DFT results

We ran r²SCAN on a (10$\bar{1}$1)-oriented Y$_{4}$Tc$_{6}$RuRh surface (P$\bar{3}$m1) and found that its E$_{vac}$ − E$_{F}$ is 3.2 eV.
We ran r²SCAN on Co$_{2}$Ge$_{3}$ (C2/c) and found that its μ$_{0M}$ is 0.023 T and its degree of spin polarisation at the Fermi energy is 40 %.
When Y$_{4}$Rh$_{7}$As$_{6}$ (Im$\bar{3}$m) is calculated with r²SCAN, the N(E$_{F}$) is 0.40 per eV per atom.
We ran PBEsol on half-Heusler lithium zinc nitride and found that its softest optical mode frequency at q = 0 (negative if unstable) is 340.5 cm^-1, its κ$_{l}$,avg (300 K) is 14.99 W/m·K and its mean phonon thermal conductivity κ$_{ph}$ at 300 K, excluding phonon-isotope scattering is 17.73 W/m·K.
When the (211) surface of Zn2SiSe4 (I-42m) is calculated with r²SCAN, the specific surface energy is 0.4 J/m2.
We ran r²SCAN on zeta-V$_{4}$C$_{3}$ and found that its worst-axis ρ$_{0λ}$ is 25.4 ×10⁻¹⁶ Ω m².
When La$_{2}$Sc$_{2}$Si$_{2}$O (I4/mmm) is calculated with r²SCAN, the absolute value of the nuclear quadrupole coupling constant of scandium is 12.6 MHz, the highest pure quadrupole resonance frequency of scandium is 2.70 MHz, the electric field gradient V$_{zz}$ at Si is 0.05 ×10²¹ V/m², the EFG asymmetry (Si) is 0.00, the electric field gradient V$_{zz}$ at O is 1.43 ×10²¹ V/m² and the EFG asymmetry (O) is 0.00.
When a film of MgF$_{2}$ (110) on hexagonal CdS (10$\bar{1}$0) is calculated with r²SCAN+rVV10, the ideal work of separation is 0.79 J/m2, the shortest film–substrate distance is 2.29 Å and the interface dipole barrier is 0.27 eV.